formula & symmetry & theory & remark & result \\
\hline
green phase BaCuDy$_{2}$O$_{5}$ & - & r²SCAN+D3 & - & volume of the conventional unit cell 484.9 Å³; number of formula units Z 4 \\
AlGaYZn$_{2}$ & Pmm2 & PET-OMat-S (machine-learned potential) & - & volume of the conventional unit cell 184.9 Å³; number of atoms in the cell 10 \\
CuInSb$_{2}$Zn & Pmmm & DFT-PBE & - & volume of the conventional unit cell 118.3 Å³; number of atoms in the cell 5; volume per atom 23.66 Å³ \\
monoclinic AlGaO$_{3}$ & C2/m & DFT-PBEsol & - & volume of the conventional unit cell 202.0 Å³; number of formula units Z 4 \\
Cl$_{6}$In$_{2}$LiSc & Fm$\bar{3}$m & r²SCAN+rVV10 & - & volume of the conventional unit cell (40 atoms) 977.6 Å³ \\
Ru$_{2}$Si$_{2}$Th & I4/mmm & DFT-PBE & - & volume of the conventional unit cell (10 atoms) 174.0 Å³ \\
Co$_{2}$TaZn & Fm$\bar{3}$m & DFT-r2SCAN & - & volume of the conventional unit cell 205.8 Å³; number of atoms in the cell 16 \\
Ge$_{3}$LaTi & P6$_{3}$/mmc & DFT-PBE & - & volume of the conventional unit cell 206.3 Å³; number of atoms in the cell 10; volume per atom 20.63 Å³ \\
Co$_{9}$Ta$_{2}$W & P$\bar{3}$m1 & SevenNet-l3i5 (machine-learned potential) & - & volume of the conventional unit cell (12 atoms) 142.5 Å³; volume per atom 11.87 Å³ \\
Co$_{4}$Sc$_{5}$Zr & P4/mmm & DFT-r2SCAN & - & volume of the conventional unit cell 172.0 Å³; number of atoms in the cell 10; volume per atom 17.20 Å³ \\
GeSiTa$_{2}$ & Pmmm & DFT-PBE & - & volume of the conventional unit cell (4 atoms) 65.86 Å³ \\
L12 PdCu3 & Pm-3m & MACE-MPA-0 (machine-learned potential) & - & volume of the conventional unit cell 51.67 Å³; number of atoms in the cell 4; volume per atom 12.92 Å³ \\
CaCd2 & P6/mmm & MACE-MPA-0 (machine-learned potential) & - & volume of the conventional unit cell 80.33 Å³; number of atoms in the cell 3 \\
Hf2ZnAl3 & P63/mmc & DFT-r2SCAN & - & volume of the conventional unit cell (Z = 2) 201.7 Å³ \\
GaGe$_{3}$Ru$_{4}$ & R3 & r²SCAN+rVV10 & - & volume of the conventional unit cell (hexagonal axes) 336.7 Å³; number of atoms in the cell 24; volume per atom 14.03 Å³ \\
ZrNbSn & I4/mmm & DFT-r2SCAN & - & volume of the conventional unit cell (12 atoms) 255.0 Å³ \\
Ag$_{3}$Cl$_{6}$F$_{2}$Pd & C2/m & DFT-r2SCAN & - & volume of the conventional unit cell (Z = 2) 510.0 Å³; volume per atom 21.25 Å³ \\
rock-salt CZr & Fm$\bar{3}$m & DFT-r2SCAN & - & volume of the conventional unit cell (8 atoms) 104.6 Å³ \\
FGaS & P3m1 & r²SCAN+rVV10 & - & volume of the conventional unit cell 57.16 Å³; number of formula units Z 1; volume per atom 19.05 Å³ \\
F$_{4}$K$_{2}$OTe & Cmcm & DFT-PBEsol & - & volume of the conventional unit cell (Z = 4) 572.0 Å³ \\
AgBi$_{2}$ClS$_{3}$ & P2$_{1}$/m & DFT-r2SCAN & - & volume of the conventional unit cell 331.1 Å³; number of atoms in the cell 14 \\
FeNbSn & F$\bar{4}$3m & DFT-r2SCAN & - & volume of the conventional unit cell 219.7 Å³; number of formula units Z 4 \\
Rh2Pt7B & P63/mmc & DFT-r2SCAN & - & volume of the conventional unit cell 283.6 Å³; number of formula units Z 2 \\
Cd$_{2}$Se$_{3}$Te$_{2}$Zn$_{3}$ & R3m & DFT-PBEsol & - & volume of the conventional unit cell (hexagonal axes) 806.9 Å³; number of atoms in the cell 30; volume per atom 26.90 Å³ \\
BaPdCl4 & Pbcn & DFT-r2SCAN & - & volume of the conventional unit cell (24 atoms) 658.5 Å³; volume per atom 27.44 Å³ \\
H$_{8}$HfTiV$_{4}$ & I$\bar{4}$ & DFT-r2SCAN & - & volume of the conventional unit cell 218.0 Å³; number of formula units Z 2; volume per atom 7.787 Å³ \\
Ba$_{2}$O$_{6}$TiZr & Fm$\bar{3}$m & DFT-PBEsol & - & volume of the conventional unit cell 540.6 Å³; number of formula units Z 4 \\
MoWP2O10 & P4mm & DFT-r2SCAN & - & volume of the conventional unit cell 160.6 Å³; number of formula units Z 1 \\
Hf$_{2}$Ni$_{2}$Os$_{3}$Ti$_{3}$ & Cmcm & DFT-r2SCAN & - & volume of the conventional unit cell (40 atoms) 618.0 Å³ \\
Al$_{2}$Co & P$\bar{6}$2m & PET-OMat-S (machine-learned potential) & - & volume of the conventional unit cell (9 atoms) 118.1 Å³ \\
α-SnS & Pnma & DFT-PBEsol & doubtful: it relaxed to a cell whose proportions differ from the given one's by over 8% & volume of the conventional unit cell (Z = 4) 186.7 Å³; volume per atom 23.34 Å³ \\
Al$_{3}$Cu$_{2}$Sr & Cmcm & DFT-r2SCAN & - & volume of the conventional unit cell (Z = 4) 439.0 Å³ \\